First-principles data

| Formula | Space group | System | Method | Remark | Surface energy [J/m²] |
|---|---|---|---|---|---|
| InAl2P3 | Cc | (010) surface, 17.8 Å film | MACE-MPA-0+D3(BJ) (machine-learned potential) | - | 0.97 |
| RhSbS | P213 | (210) surface, terminated by S over S and 2 Rh | DFT (r2SCAN) | - | 1.46 |
| KZn4P3 | R-3m | (11-20) surface, 8.0 Å film | DFT-LDA | doubtful: it includes the strain energy of another functional's geometry | 0.61 |
| VW | Cmmm | (010) surface | DFT (r2SCAN) | - | 3.16 |